InGa2Te3 (C2/m), N_Te center, site 4i at 0.15 0 0.05, in the growth that favours it most / r²SCAN+rVV10 with HSE06 band edges / formation energy at the VBM for charge state +1: 2.67 eV / formation energy at the VBM for charge state 0: 2.68 eV / formation energy at the VBM for charge state -1: 2.91 eV
HgRh2Se4 (Fd-3m), Li on Hg's site, in the growth that favours it most / r²SCAN with HSE06 band edges (remark: further charges may be stable) / formation energy at the VBM for charge state -1: 0.73 eV
ZnAlSbTe (R3m), C_Sb center, in the growth that favours it most / r²SCAN+rVV10 with HSE06 band edges / formation energy at the VBM for charge state 0: 2.50 eV / formation energy at the VBM for charge state -1: 2.56 eV
Pb3ZrTi2O9 (Pmm2), interstitial H, in the growth that favours it most / r²SCAN with HSE06 band edges / formation energy at the VBM for charge state +1: -1.17 eV / formation energy at the VBM for charge state -1: 4.28 eV
Cs3Bi2Br9 perovskite, Mg_Bi center, in the growth that favours it most / r²SCAN+rVV10 with HSE06 band edges (remark: further charges may be stable) / formation energy at the VBM for charge state +1: 1.68 eV / formation energy at the VBM for charge state 0: 1.04 eV / formation energy at the VBM for charge state -1: 2.22 eV
MgSn2O5 (Cmcm), Li_Mg center, in the growth that favours it most / r²SCAN with HSE06 band edges (remark: further charges may be stable) / formation energy at the VBM for charge state +1: 0.71 eV / formation energy at the VBM for charge state 0: 1.64 eV / formation energy at the VBM for charge state -1: 3.25 eV
SrGa2As2 (P2/m), Va_Ga center, site 2m at 0.11 0 0.56, in the growth that favours it most / r²SCAN with HSE06 band edges / formation energy at the VBM for charge state -3: 3.31 eV
chalcopyrite CuAlS2 (I-42d), Si_Al center, in the growth that favours it most / r²SCAN with HSE06 band edges / formation energy at the VBM for charge state +1: -0.63 eV / formation energy at the VBM for charge state -1: 4.05 eV / formation energy at the VBM for charge state -2: 7.58 eV / formation energy at the VBM for charge state -3: 11.15 eV